Task: estimate the DFT (r2SCAN) result for orthorhombic titanium tantalum carbide (Ti3Ta5C4) in Pmc21 (partner: sapphire(0001)).
Answer: interfacial work of adhesion to the α-alumina (0001) surface, computed with r2SCAN 2.59 J m⁻² and wetting ratio W_a/W_c on α-Al₂O₃(0001) from the r2SCAN meta-GGA 0.39